InAl3NSb3 in R3m by OFR2 => volume 25 A^3/atom
TiNiCuAl intermetallic in F-43m, at 4 GPa by r2SCAN meta-GGA => minimum optical phonon frequency ω_min at the Γ point (imaginary modes negative) 142.1 1/cm
Zr2Ta2Pt intermetallic in I4/mmm by r2SCAN meta-GGA => e-ph resistivity at 300 K (I ∥ ab) 26.43 μΩ-cm, ρph(300 K) along c 37.81 μΩ-cm, λep 0.626, electronic MFP λe (T = 300 K) 3.647 nm
SrAg2Zn2 intermetallic in I4/mmm by r2SCAN meta-GGA => zinc electric field gradient (Vzz) 1.24 ×10²¹ V/m², zinc electric field gradient (EFG) asymmetry parameter 0.00, Zn quadrupolar coupling constant CQ (absolute value) 3.67 MHz, highest ν_NQR(Zn) 1.10 MHz
Ni2GaO2(BO3) in Pbam by r2SCAN+U => energy above the convex hull 0.0 meV per atom, mass per unit volume 5.53 g/cc
C15H19ClN2Pd in P-1 by r2SCAN+rVV10 shifted to the HSE06 gap => lowest photon energy with direct absorption coefficient α_dir ≥ 1 μm⁻¹ 3.44 eV, calculated absorption onset relative to the band gap 0.01 eV, lowest photon energy with direct absorption coefficient α_dir ≥ 10 μm⁻¹ 4.49 eV, α at 589 nm (direct transitions only) 0.00 per μm, ideal solar cell efficiency for a 0.5 μm thick absorber with direct absorption only 0.7 %
Cs2RbAu3Bi2 intermetallic in R-3m by r2SCAN+rVV10 => average net Bader charge per Cs atom 0.71 e, average net Bader charge per Rb atom 0.80 e, average net Bader charge per Au atom -0.51 e, average net Bader charge per Bi atom -0.33 e
beta-LiRhO2 by r2SCAN meta-GGA => elastic modulus c11 175 GPa, elastic modulus c12 112 GPa, elastic modulus c44 70.4 GPa